Si0.92Sr0.08O1.92 glass / r2SCAN+rVV10 (remark: a learned potential made the glass) / vibrational specific heat (harmonic, T = 100 K) 0.258 J/g·K / vibrational specific heat (harmonic, T = 150 K) 0.396 J/g·K / vibrational specific heat (harmonic, T = 200 K) 0.512 J/g·K / vibrational specific heat (harmonic, T = 250 K) 0.609 J/g·K / vibrational specific heat (harmonic, T = 300 K) 0.692 J/g·K / vibrational specific heat (harmonic, T = 400 K) 0.817 J/g·K